formula, symmetry, system, method, remark, calculated band gap [eV], measured
hexagonal AuIn3Ni2Y3, P-62m, "(10-10) surface plane, 6.5 Å slab", DFT-PBEsol, -, 0.00, -
tetragonal CaFe2P2, I4/mmm, -, DFT-HSE06, -, 0.00, -
triclinic C7H5AlCl2O2, P-1, -, DFT-HSE06, -, 4.09, -
monoclinic O6SnSr2Ti, C2/m, -, DFT-HSE06, -, 4.69, -
triclinic C32H16GeI2N8, P-1, -, r2SCAN+rVV10, -, 1.16, -
orthorhombic ordered Mg0.4Zn0.6S, Imm2, -, GW (G0W0 from r2SCAN), -, 4.02, -
hexagonal BNb5Si3, P63/mcm, -, DFT-r2SCAN, -, 0.00, -
Ti3CuAl2N, Fd-3m, -, DFT-r2SCAN, -, 0.00, -
TiCo2AsP, P-3m1, 2 + 2 superlattice, mBEEF, -, 0.00, -
Fr2EuAgBr6, Fm-3m, -, DFT-HSE06, -, 0.69, -
PbMg3SeTe3, Pmm2, -, DFT-HSE06, -, 1.90, -
monoclinic Ag4AuIn3, P2/m, -, v2-sregTM, -, 0.00, -
tetragonal BiCa2PSr, P4/mmm, -, r2SCAN+rVV10, -, 0.37, -
rhombohedral AlGeTe2, R-3m, keeping the InGeTe2 lattice, WC+SOC, -, 0.00, -
MnNbVO6, Cm, -, DFT-HSE06, -, 2.39, -
2H-SeZn, -, -, DFT-HSE06, -, 2.46, "band gap = 2.8 eV (wurtzite, 300 K, direct)"
orthorhombic Ag2AsF5O, Imm2, -, DFT-HSE06, -, 3.28, -
monoclinic C9H19BN4O5, Cc, -, DFT-HSE06, -, 5.80, -
rhombohedral Ag9Al5Cd, R3, -, DFT-HSE06, -, 0.00, -
orthorhombic ordered NiSe0.5S0.5, Cmm2, -, DFT-HSE06, -, 0.00, -
monoclinic Cl7PuTl4, C2/m, -, DFT-HSE06, -, 3.64, -
BaSrPd2Ga2, P-3m1, -, DFT-HSE06, -, 0.00, -
tetragonal MoRhZr2, P4/mmm, -, DFT-PBEsol, -, 0.00, -
Fe3SnAl2, P4/mmm, on the lattice of Fe3GaAl2, HSE03, doubtful: the cell isn't fully relaxed, 0.00, -